[PET-MAD-S 1.6 (machine-learned potential)] BeHg2ZnSeTe3 (Pm): volume of the unit cell (Z = 1) = 228.9 Å³
[PBE+U] EuFe6Ga2Ge4 (P6/mmm): volume of the unit cell = 186.3 Å³, number of formula units Z = 1
[MACE-MPA-0+D3(BJ) (machine-learned potential)] Ga6AlInN8 (Cm): volume of the unit cell (32 atoms) = 376.5 Å³
[BLYP+D3] K3Rb3H4Cl2 (C2): volume of the unit cell = 729.2 Å³, number of formula units Z = 2
[DFT-r2SCAN] Ga2Hf5N3 (R-3m): volume of the unit cell (hexagonal axes, Z = 3) = 438.0 Å³
[DFT-r2SCAN] Ba3PbCl4F4 (P4mm): volume of the unit cell = 271.7 Å³, number of atoms in the cell = 12, volume per atom = 22.64 Å³
[DFT-PBE] Ti4CN3 (Cmmm): volume of the unit cell (Z = 2) = 156.0 Å³
[DFT-PBE] BaAg5 (P6/mmm): volume of the unit cell = 140.4 Å³, number of formula units Z = 1